Calculated properties

At the v2-sregTM level, Ag₃Au₃Sn₂ in No. 31 (2/2 superlattice) shows a R at 589 nm of 75.16 %, an index of refraction at 589 nm of 1.852, an extinction coefficient κ (λ = 589 nm) of 4.657, an index of refraction at 193 nm of 1.119 and an extinction coefficient κ (λ = 193 nm) of 1.655. According to r²SCAN, BaCrO₈P₂ in No. 12 has a ΔE_hull of 0.0 meV per atom, a cohesive energy of 5.55 eV per atom and a crystal density of 3.97 g cm⁻³. At the r2SCAN+rVV10 level, CuNiRh₈ in No. 123 (P = 16 GPa) shows a volume of 12.5 Å³/atom. At the GGA-PBEsol level, ZnGa3 in Cmmm shows an electronic density of states near the Fermi level (within about 0.2 eV) of 0.325 states/eV per atom and a mean Fermi speed of 12.96 10⁵ m/s. At the r²SCAN level, CuSnZn in No. 216 shows a perceptual lightness L* of 80, a CIELAB a* (+ red, − green) of -6, a yellowness (b*) of -17 and a chroma (C*ab) of 18. According to r2SCAN+U, ZrVO4 in I41md has a density of states effective mass for electrons of 1.4 m_0, an effective DOS Nc (T = 300 K) of 4e+19 cm⁻³, an energy offset of the next same-spin conduction band of 0.00 eV, an energy separation to the opposite-spin conduction band minimum of 0.85 eV, an effective mass of a hole (m*h) of 2.3 m_0 and a mh* (DOS) of 3.1 m_0. According to r2SCAN with HSE06 band edges, an O-for-F substitution (O_{F}) in Be₃F₉RbZn in No. 188 (Wyckoff 6k, (x, y, z) = (0.42, 0.28, 0.25), lowest defect E_f over the allowed chemical potential range) has an E_form (EF at midgap) of 1.91 eV. At the r²SCAN level, TiV2Ga in Cmcm shows a crystal density of 6.17 g cm⁻³. At the r²SCAN level, NiHf2S4 in Cm shows a C11 of 123 GPa, a C12 of 30.7 GPa, a C13 of 56.8 GPa, a C22 of 183 GPa, a C23 of 56.5 GPa and a C33 of 135 GPa. At the GGA-PBEsol level, EuFCl in P4/nmm (-1% uniaxial strain along [001]) shows a max. atomic spin moment ms of 6.672 μB, an E_strain of 0.401 meV per atom and a σ (uniaxial, tension positive) of -0.573 GPa. At the r²SCAN level, AsCu₂O₅ in No. 58 (remark: has imaginary modes; may be too low, without LO-TO splitting) shows a high-frequency edge of the phonon DOS of 839 cm-1. According to r2SCAN+D4, GeTe₂Zr₂ in No. 165 has a sliding barrier ΔE_slide of 0.25 meV/Å² and a sliding energy barrier (higher value if there are two interlayer gaps) of 0.25 meV/Å².